Calculated properties

## tetragonal Mn2NiIn3 (P4/mmm, #123)
r2SCAN meta-GGA results
unit cell volume: 103.6 Å³
number of formula units Z: 1
volume per atom: 17.27 Å³

## monoclinic Ga5AlN6 (Cm, #8)
GFN1-xTB (tight binding) results
unit-cell volume (Z = 2): 308.4 Å³

## rhombohedral BaSrCr2O8 (R-3, #148)
r2SCAN meta-GGA results
unit cell volume (hexagonal axes): 550.8 Å³
number of formula units Z: 3

## orthorhombic Ir2Si (Pnma, #62)
DFT (PBEsol) results
cell volume (Z = 4): 160.3 Å³